First-principles data

With r²SCAN, we obtain for the (211) surface of Cr3Ge (space group Pm-3n) (ending in Cr over CrGe) a work function of 4.0 eV.
Calculations on Sm2Pd2Pb (space group P4/mbm) with r²SCAN yield a bulk modulus B of 87 GPa.
Calculations on Pr2 S5 Th1 (space group Pnma, orthorhombic) (calculated at 600 K) with r²SCAN yield a phononic part of the thermal conductivity of 1.3 W/mK, a monoisotopic lattice thermal conductivity of 1.3 W/mK, a lattice thermal conductivity at a grain size of 100 nm of 1.1 W/mK, a phonon thermal diffusivity Dph of 0.78 mm²/s, a constant-volume heat capacity of 1.69 MJ/(m³ K) and an anharmonic linewidth/frequency (heat-capacity-weighted, %) of 4.8.
With r2SCAN+SOC, we obtain for C₂₉H₃₅NO₆ (space group P1, triclinic) a spin splitting ΔEVB of 0.00 meV and a CB spin splitting of 0.00 meV.
With r2SCAN+rVV10 with HSE06 band edges, we obtain for vanadium-site Mo in vanadia (space group Pnma, orthorhombic) (Wyckoff position 4c at (0.37, 0.25, 0.02)) a photoluminescence linewidth at 300 K for recombination of a valence-band hole with the defect in charge state 0 of 0.39 eV.
With r2SCAN+rVV10, we obtain for ordered Ba₀.₅Ca₁.₅Ni (space group C2/m, monoclinic) (remark: metallic, and in good metals electrons carry most of the heat) a ratio of bulk modulus to shear modulus of 1.63, a P-wave velocity VP of 3.23 km s⁻¹, a transverse acoustic velocity of 1.88 km s⁻¹, a mean acoustic wave velocity of 2.08 km s⁻¹, a θD of 196 K and a κL,min of 0.39 W/mK.
With r2SCAN+rVV10, we obtain for C₁₈H₂₈CuF₂N₄O₆ (space group P-1, triclinic) a magnetic moment on the copper atom of 0.64 Bohr magnetons.
With r2SCAN+rVV10, we obtain for Br2 Nb1 S2 (space group P-1, triclinic) (calculated at 300 K) a 50% thermal conductivity accumulation frequency at 100 nm grain size of 50 cm⁻¹ and a 90% thermal conductivity accumulation frequency at 100 nm grain size of 108 cm⁻¹.